DFT results

half-Heusler LiAlSi(110); r2SCAN; γ$_{surf}$ 0.9 J/m^2
SrNiF$_4$(010) in Cmc2$_1$, No. 36, 21.5 Å thick film; PET-OMat-S+D3(BJ) (machine-learned potential) (remark: not the ground state); γ$_{surf}$ 0.6 J/m^2